Calculated properties

## Li3MnSiO4(CO3) (space group P21/m)
r2SCAN+U results
energy offset ΔE to the next same-spin valence band: 0.00 eV

## tetragonal SrNi$_{2}$As$_{2}$ (space group I4/mmm, No. 139), +3% biaxial strain in the (100) plane
optB86b-vdW results
density of electronic states g(E) within roughly 0.2 eV on either side of the Fermi level: 0.627 states/eV per atom
E$_{strained}$ − E$_{unstrained}$: 13.42 meV per atom
⟨σ$_{∥}$⟩ (tension positive): 3.840 GPa

## orthorhombic FeCo$_{4}$Pd$_{3}$Pt$_{2}$ (space group Pmmm, No. 47)
PBEsol results
net magnetization: 1.21 μB per atom

## monoclinic Y$_{2}$IrGa$_{2}$ (space group C2/m, No. 12)
r2SCAN results
g(E$_{F}$): 0.48 per eV per atom

## orthorhombic La$_{3}$CuO$_{2}$S$_{3}$ (space group Pnma, No. 62)
r2SCAN results
m$_{e}$*[010]: 0.57 m_e
conduction-band effective mass along a: 3.4 m_e
effective mass of electrons along the crystallographic c axis: 5.2 m_e

## trigonal Gd$_{2}$CN$_{2}$O$_{2}$ (space group P-3m1, No. 164), +0.75% biaxial strain in the (0001) plane
HSE06 results
CBM effective mass: 0.72 m_e

## HgZn2Se3 (space group Cc), F on Se's site, site 4a at 0.14 0.09 0.4
r2SCAN+rVV10 with HSE06 band edges results
zero-phonon line for electron capture in charge state 0: 0.79 eV
lattice relaxation energy for electron capture by the 0 charge state: 0.48 eV
avg. phonon energy (e⁻ capture at q = 0): 17 meV
lower bound on the electron–phonon coupling strength (Huang–Rhys S) for electron capture at defect charge 0: 28.0
classical barrier for electron capture by multiphonon emission at a center of charge 0: 0.05 eV

## CaSnS2F (space group P4/nmm)
r2SCAN+rVV10 results
imaginary part of the interband dielectric function at 3 eV: 2.0
imaginary part of the interband dielectric function at 5 eV: 4.8